With optB88-vdW, we obtain for palladium diantimonide (PdSb2) in Fm-3m a cell volume of 293.2 Å³ and a number of atoms in the cell of 12. With PBE, we obtain for Mg4SeTe3 in I-42m a cell volume of 527.3 Å³ and a number of formula units Z of 2. With r2SCAN, we obtain for Li3FeH5 in Imm2 a cell volume (Z = 2) of 136.8 Å³. Calculations on HfAg4 in I4/mmm with r2SCAN yield a cell volume of 181.2 Å³ and a number of atoms in the cell of 10. Calculations on NbWAl10 in P312 with PBE yield a cell volume (12 atoms) of 190.1 Å³. With r2SCAN, we obtain for BiReO4 in Cmcm a cell volume of 319.2 Å³, a number of formula units Z of 4 and a volume per atom of 13.30 Å³. Calculations on Tl2ZrBr6 in R-3 with rVV10 yield a cell volume (hexagonal axes) of 873.7 Å³ and a number of atoms in the cell of 27. Calculations on Cs2KOF in P-1 with r2SCAN yield a cell volume (10 atoms) of 281.1 Å³.